Simulation summary

Compound; Symmetry; Functional; Result
CuNi3S4; P-43m; r2SCAN; conventional cell volume (Z = 1) 129.7 Å³
AlGaCuTa; Pmmm, #47; PET-MAD-S 1.6 (machine-learned potential); unit cell volume (Z = 1) 58.15 Å³
Ta2WN3; P-6m2; PET-MAD-S 1.6 (machine-learned potential); conventional cell volume (Z = 1) 63.28 Å³
LiKO2; P21/m, #11; r2SCAN; "cell volume 107.0 Å³; number of atoms in the cell 8"
ZrSSe; Pmn21, #31; rVV10; "unit-cell volume 299.7 Å³; number of formula units Z 4"
B4PAsSb2; R3m, #160; PET-OMAD-S (machine-learned potential); cell volume (hexagonal axes, Z = 3) 363.1 Å³
YScN2; R-3m; PBEsol; "cell volume V (hexagonal axes) 152.7 Å³; number of formula units Z 3"
Al3AgAs2Se2; P-4m2, #115; r2SCAN; "volume of the unit cell 189.9 Å³; number of atoms in the cell 8"
SnSi3; P3m1, #156; LDA; "unit cell volume 91.10 Å³; number of atoms in the cell 4"
YScF6; Pmn21; r2SCAN; "cell volume V (Z = 2) 182.6 Å³; volume per atom 11.41 Å³"
YHfZr2; P4/mmm; PBEsol; unit cell volume (4 atoms) 94.45 Å³
SnPbIrGe; P21/c, #14; r2SCAN; volume of the unit cell (Z = 4) 356.2 Å³
HfZrSnGeO8; Pm; PBE; "volume of the conventional unit cell 145.4 Å³; number of atoms in the cell 12"
Sn7TiPaCr8As7O48; P1, #1; r2SCAN+U; unit-cell volume (Z = 1) 758.9 Å³
Ag2La2Mg2Si3Ge; C2, #5; r2SCAN; "unit-cell volume 413.5 Å³; number of formula units Z 2"
Fe2Er2SrO7; I4/mmm, #139; PBE+U; unit cell volume (24 atoms) 296.6 Å³